Calculations on lithium at the magnesium position in Mg2K2Te3 in Cmme with r2SCAN, against HSE06's band edges yield an acceptor ionisation energy (EA − EV) of 0.89 eV, an ionisation energy of the defect's deepest level with respect to the closer band edge of 0.89 eV, an acceptor-related emission peak energy of 1.52 eV and a classical carrier capture barrier ΔEb of 1.28 eV. Calculations on interstitial hydrogen in Sn2Ra3Te6 in R-3c with r2SCAN, against HSE06's band edges yield an acceptor ionisation energy (EA − EV) of 1.00 eV and a defect formation energy of interstitial hydrogen in the +1 charge state for EF at the top of the valence band of 0.73 eV.